With r2SCAN+rVV10, we obtain for BaCaCuSb2 (Cmc21) a permittivity at 633 nm (ε1) of 7.9 and a permittivity at 633 nm (ε2) of 5.9.
Calculations on triclinic Ga₂GeO₅ (P-1, #2) with r2SCAN meta-GGA yield a density of 5.74 g/cm³, an energy above competing phases of 12 meV/atom and a cohesive energy of 4.94 eV/atom. Experimentally, Ga2GeO5 (Pnnm) has a density of 4.98 g/cm³.
With r2SCAN meta-GGA, we obtain for tetragonal intermetallic Hf₃Zn₂ (110) (I4/mmm, #139) a work function of 4.26 eV.
Calculations on tetragonal intermetallic VFe₂Ir (P4/mmm, #123) with r2SCAN meta-GGA yield a mean interband ε2 from 800 to 2500 nm of 30.
Calculations on cubic MgTiF₆ (magnesium titanium fluoride) (Fm-3m, #225) with DFT (PBEsol) yield an energy of formation of -3.50 eV per atom.
Calculations on monoclinic GaRuO₄ (gallium ruthenium oxide) (P2₁/c, #14) with r2SCAN meta-GGA yield a net moment of 0.00 μB per atom.
With r2SCAN meta-GGA, we obtain for Sr2Pd5Cu5 (Pmmm) a plasma frequency of 4.01 eV, a rms Fermi velocity of 6.64 ×10⁵ m/s, a resistivity times mean free path of 21.1 ×10⁻¹⁶ Ω m², a lowest plasma frequency of 3.40 eV, a highest plasma frequency of 4.93 eV and a resistivity times mean free path along best axis of 15.4 ×10⁻¹⁶ Ω m².
With r2SCAN+D3(BJ), we obtain for monoclinic Na₂HOBr (P2₁/m, #11) a static permittivity of 6.2.